First-principles data

At the PBE+D3(BJ) level, HfMo2ReS8 in P3m1 shows a unit cell volume of 218.6 Å³ and a number of formula units Z of 1.

According to r2SCAN+rVV10, ZnGa2SnAs4 in #121 has a unit cell volume of 379.4 Å³ and a number of formula units Z of 2.

According to r2SCAN+rVV10, Bi4SiSe7 in #164 has a unit cell volume (Z = 1) of 330.7 Å³.

According to r²SCAN, CePt3B in P4mm has a unit cell volume of 82.10 Å³, a number of atoms in the cell of 5 and a volume per atom of 16.42 Å³.

At the r2SCAN+rVV10 level, LiAgO2 in Imm2 shows a unit cell volume of 96.64 Å³ and a number of formula units Z of 2.

According to PET-OMat-S (machine-learned potential), Ni7PtSn8 in #164 has a unit cell volume of 286.8 Å³ and a number of formula units Z of 1.

At the r2SCAN+D3(BJ) level, Y2SiSe in #166 shows a unit cell volume (hexagonal axes) of 294.0 Å³ and a number of atoms in the cell of 12.

At the HSEsol level, Ca2Ir4InGe3 in #115 shows a unit cell volume (10 atoms) of 181.9 Å³.

At the r²SCAN level, Fe2CrWN4 in #63 shows a unit cell volume of 301.8 Å³ and a number of atoms in the cell of 32.

At the MACE-MPA-0+D3(BJ) (machine-learned potential) level, YLuAl2O6 in #121 shows a unit cell volume of 197.9 Å³ and a number of formula units Z of 2.

According to PET-OMat-S (machine-learned potential), PdSiC in F-43m has a unit cell volume (Z = 4) of 162.5 Å³.

At the GGA-PBE level, LaCuSb2 in P4/nmm shows a unit cell volume (Z = 2) of 201.5 Å³ and a volume per atom of 25.19 Å³.